Computed values

crystal; space group; functional; calculated G0W0 band gap without excitonic effects [eV]
yttrium oxide bromide (YOBr); P4/nmm, #129; G0W0@r2SCAN, before the exciton; 6.90
vanadium oxyphosphate (VO(PO4)); C2, #5; G0W0@r2SCAN, before the exciton; 3.61
VTaYLuO8; I-4, #82; G0W0@r2SCAN, before the exciton; 4.99
TiZrN2Cl2; P21/m, #11; G0W0@r2SCAN, before the exciton; 2.34
rhombohedral barium titanium oxide; R3m, #160; G0W0@r2SCAN, before the exciton; 4.25